According to r2SCAN, intrinsic part, bands filled at 300 K, Hf₅Al₃C [P6₃/mcm, no. 193] has a SHC for spin along the spin-current direction (r2SCAN) of 32 ħ/e S/cm and an intrinsic spin Hall conductivity calculated with r²SCAN of -61 ħ/e S/cm.